When Sr₃CaMnO₆ in R3̄c (evaluated at temperature T = 300 K) is calculated with r2SCAN+U, the phonon thermal conductivity is 6.7 W/m-K, the phonon thermal conductivity of the isotopically pure crystal is 6.7 W/m-K, the lattice thermal conductivity including grain-boundary scattering (100 nm grains) is 4.7 W/m-K, the phononic thermal diffusivity is 2.7 mm²/s, the constant-volume volumetric heat capacity ρc_v is 2.46 MJ/(m³ K) and the anharmonic linewidth/frequency (heat-capacity-weighted, %) is 1.5. We ran r2SCAN with HSE06 band edges on aluminum replacing scandium in ScF₃ in Pm3̄m and found that its charge-state transition level (+1/0) referenced to the VBM is 2.15 eV and its charge-state transition level (+1/0) under the CBM is 6.65 eV. When Na₂SrHgSb₂ in Pmc2₁ is calculated with r2SCAN+rVV10, the average Bader charge of Na is 0.81 e, the average Bader charge of Sr is 1.40 e, the average Bader charge of Hg is -0.39 e and the average Bader charge of Sb is -1.31 e. We ran DFT-r2SCAN on Sc₃AuGe₃ in C2/m and found that its electronic DOS at the Fermi energy is 0.45 per eV per atom. We ran DFT-HSE06 on CsTl2LaBr6 in R3 and found that its calculated electronic band gap is 4.60 eV. We ran DFT-r2SCAN on RbLi₆IrO₆ in R3̄m and found that its average volume per atom is 10.0 Å3/atom. We ran DFT (LDA) on P3-NaVS₂ (+2% uniaxial deformation along [112̄0], cell otherwise fixed) (remark: not the ground state) and found that its mean density of states in a window of roughly ±0.2 eV centred on E_F is 1.018 states/eV per atom, its ⟨v_F⟩ is 0.899 10⁵ m/s, its spin polarization ratio near the Fermi energy is 99.50 % and its maximum local spin moment is 2.162 μB. When TiRh₅Zn₄ in P4/mmm is calculated with DFT-r2SCAN, the titanium 3d density of states at the Fermi energy per eV per titanium atom is 0.33, the rhodium 4d density of states at the Fermi energy per eV per rhodium atom is 0.50 and the zinc 3d density of states at the Fermi energy per eV per zinc atom is 0.017. When Na₂LiPSe₄ in I4̄ is calculated with MS2 (remark: doubtful: it includes the strain energy of another functional's geometry), the formation energy from the elements is -0.83 eV per atom. We ran DFT-r2SCAN on YNiGaAl3 in Cmcm and found that its number of electrons in occupied 4p states per Ga atom is 2.2, its centre of gravity of the occupied Ga 4p states with respect to the Fermi energy is -3.02 eV, its number of electrons in occupied 3p states per Al atom is 2.2 and its centre of gravity of the occupied Al 3p states with respect to the Fermi energy is -3.77 eV. When Tl₂Se in P3̄m1 is calculated with PBEsol+SOC, the calculated electronic band gap is 0.00 eV. We ran r2SCAN + SOC on p-type transport in Ag₆CrSiO₈ in I4₁/amd (remark: The undoped crystal's own electrons and holes change the coefficient by 10 μV/K or more up to 10²⁰ per cm³ at 300 K, up to 10²⁰ at 600 K and up to 10²¹ at 900 K, and the second set's often at heavier doping and lower temperature too. Those values, of which some even have their sign reversed, hang on the gap, and on giving electrons and holes the same relaxation time. r2SCAN can close a real gap. HSE06 gives these bands a gap of 0.68 eV) and found that its peak thermoelectric power factor per relaxation time at 300 K is 3.4 ×10¹⁰ W/(m K² s), its peak thermoelectric power factor per relaxation time at 600 K is 4.4 ×10¹⁰ W/(m K² s) and its peak thermoelectric power factor per relaxation time at 900 K is 2.2 ×10¹⁰ W/(m K² s). We ran r2SCAN+rVV10 shifted to the HSE06 gap on PmLuSe₃ in Cmcm and found that its refractive index along the a axis at 589 nm is 3.25, its refractive index along the b axis at 589 nm is 3.08 and its refractive index along the c axis at 589 nm is 3.02. We ran r2SCAN+rVV10 on amorphous Si40Al25Ge22B13 oxide (remark: a learned potential made the glass; the cells have voids) and found that its average Al Born effective charge Z* is 2.70 e, its average B Born effective charge Z* is 2.19 e, its average Ge Born effective charge Z* is 3.22 e, its average O Born effective charge Z* is -1.63 e and its average Si Born effective charge Z* is 3.20 e. When C₁₄H₁₆N₂ in P2₁/c is calculated with r2SCAN+rVV10, the dE_g/dP is -73.4 meV/GPa, the calculated dE_g/d ln V is 0.94 eV, the calculated hydrostatic deformation potential of the lowest direct gap (dE/d ln V) is 0.99 eV and the bulk modulus of elasticity is 12.8 GPa. We ran r2SCAN+rVV10 on AgGa5Se4S4 in P-42m and found that its calculated lowest direct bandgap is 1.21 eV.